First-principles data

ScSbO₄ in Cmmm by r2SCAN, quasi-harmonic to first order, at constant pressure, with the electrons' part, if any → r2SCAN isobaric heat capacity at 300 K 110.4 J/(mol K)
La₂Cu₇In₃ in P2/m by DFT (r2SCAN) → distance to the convex hull 44 meV per atom, E_coh 3.79 eV/atom, density of states at the Fermi energy 0.48 per eV per atom, unrenormalised electronic heat capacity coefficient 13.6 mJ/(mol K²), density 8.06 g cm⁻³
Nb11VB23H in P1, element: H by r2SCAN, harmonic → upper bound over lower bound of the lowest forbidden phonon frequency range (DFT-r2SCAN, 1 if there is none) 1.62, r2SCAN zero-point vibrational energy 92.0 meV per atom, r2SCAN vibrational entropy at 298 K 454 J/(mol K), average vibrational frequency of H (r2SCAN) 1095 cm⁻¹, hydrogen mean force constant ⟨F⟩ calculated with r2SCAN 76 N/m, single-axis r.m.s. atomic displacement √⟨u²⟩ of H at T = 0 K (r2SCAN meta-GGA) 0.1298 Å
LaCo₂B₂ in I4/mmm, -2% (001) biaxial strain by PBEsol+DMFT → Sommerfeld coefficient γ 5.900 mJ/(mol K²)
Sc3Ag4Zn2 in Cccm by r2SCAN+rVV10, harmonic, at constant volume → harmonic phonon specific heat C_ph at 298 K using the r2SCAN functional 215.1 J/(mol K)
Sc2PdGa in Fm-3m by DFT (r2SCAN) → distance to the convex hull 17 meV per atom, E_coh 4.53 eV/atom, density of states at the Fermi energy 0.61 per eV per atom, unrenormalised electronic heat capacity coefficient 5.72 mJ/(mol K²), density 6.00 g cm⁻³
Ga₃OCl₅ in P1̄ by r2SCAN+rVV10, harmonic, at constant volume → harmonic phonon specific heat C_ph at 298 K using the r2SCAN functional 200.7 J/(mol K)
Fe₆Co₅Ir in Immm by DFT (r2SCAN) → distance to the convex hull 8 meV per atom, E_coh 5.10 eV/atom, density of states at the Fermi energy 0.42 per eV per atom, unrenormalised electronic heat capacity coefficient 12.0 mJ/(mol K²), density 9.59 g cm⁻³, spin-orbit-corrected formation energy per atom -0.206 eV/atom
Sc₂CoRh₃Sn₂ in Fmmm by PBEsol+DMFT (remark: doubtful: the result may owe much to the strain of another method's geometry) → Sommerfeld coefficient γ 13.448 mJ/(mol K²)
Pb₂UTeO₈ in P2₁/c by DFT (r2SCAN) → Cv (T = 50 K) 62 J/(mol K), Cv (T = 100 K) 122 J/(mol K), Cv (T = 200 K) 199 J/(mol K), Cv (T = 298 K) 240 J/(mol K), Cv (T = 600 K) 281 J/(mol K), Cv (T = 1000 K) 292 J/(mol K)
EuGaSn in P6₃/mmc by r2SCAN, quasi-harmonic to first order, at constant pressure, with the electrons' part, if any → r2SCAN isobaric heat capacity at 300 K 74.7 J/(mol K)
La₂RhGa in Amm2 by PBEsol+DMFT → Sommerfeld coefficient γ 6.940 mJ/(mol K²)
SrNi₃As₂ in C2/m by DFT (r2SCAN) → distance to the convex hull 47 meV per atom, E_coh 4.17 eV/atom, density of states at the Fermi energy 0.75 per eV per atom, unrenormalised electronic heat capacity coefficient 10.56 mJ/(mol K²), density 6.91 g cm⁻³
Zr₃Zn₅ in Amm2 by DFT (r2SCAN) → distance to the convex hull 116 meV per atom, E_coh 3.30 eV/atom, density of states at the Fermi energy 0.49 per eV per atom, unrenormalised electronic heat capacity coefficient 9.20 mJ/(mol K²), density 7.13 g cm⁻³
non-crystalline SnO₂-Ga₂O₃-Al₂O₃-ZnO (24.7 mol% Ga₂O₃, 9.3 mol% ZnO and 8.7 mol% Al₂O₃, balance SnO₂) by r2SCAN+rVV10 (remark: a learned potential made the glass) → vibrational entropy at 300 K 2.25 k_B per atom, zero point energy E_ZP 71.9 meV per atom
Sn₃GeO₅ in P2₁ by DFT (r2SCAN) → Cv (T = 50 K) 51.3 J/(mol K), Cv (T = 100 K) 99.9 J/(mol K), Cv (T = 200 K) 155.7 J/(mol K), Cv (T = 298 K) 182.7 J/(mol K), Cv (T = 600 K) 211.5 J/(mol K), Cv (T = 1000 K) 219.6 J/(mol K)
Sc5Ga2Al in I4/mcm by DFT (r2SCAN) → distance to the convex hull 33 meV per atom, E_coh 4.19 eV/atom, density of states at the Fermi energy 0.74 per eV per atom, unrenormalised electronic heat capacity coefficient 14.00 mJ/(mol K²), density 3.82 g cm⁻³
MgV2Rh9 in P4/mmm by DFT (r2SCAN) → distance to the convex hull 10 meV per atom, E_coh 5.36 eV/atom, density of states at the Fermi energy 0.81 per eV per atom, unrenormalised electronic heat capacity coefficient 22.9 mJ/(mol K²), density 10.62 g cm⁻³
NbPd₈Zn₂ in C2/m by DFT (r2SCAN) → distance to the convex hull 63 meV per atom, E_coh 4.23 eV/atom, density of states at the Fermi energy 0.58 per eV per atom, unrenormalised electronic heat capacity coefficient 15.0 mJ/(mol K²), density 10.96 g cm⁻³
Y2Zn15Ga2 in R-3m by r2SCAN, quasi-harmonic to first order, at constant pressure, with the electrons' part, if any → r2SCAN isobaric heat capacity at 300 K 473 J/(mol K)
amorphous Hf57Si35Mg8 oxide by r2SCAN+rVV10 (remark: a learned potential made the glass) → vibrational entropy at 300 K 2.15 k_B per atom, zero point energy E_ZP 80.9 meV per atom
ScGe in Cmcm by a learned potential, quasi-harmonic to first order, at constant pressure, without any electrons' part, on a structure that the potential relaxed and DFT didn't → molar heat capacity C_p at 300 K using a machine-learning force field 47.2 J/(mol K)
Ta2W3Mo4 in P-3m1 by PBEsol+DMFT → Sommerfeld coefficient γ 8.235 mJ/(mol K²)
Ca5Pt2Sn5 in C2/m by DFT (r2SCAN) → distance to the convex hull 104 meV per atom, E_coh 3.94 eV/atom, density of states at the Fermi energy 0.52 per eV per atom, unrenormalised electronic heat capacity coefficient 14.6 mJ/(mol K²), density 6.37 g cm⁻³, spin-orbit-corrected formation energy per atom -0.761 eV/atom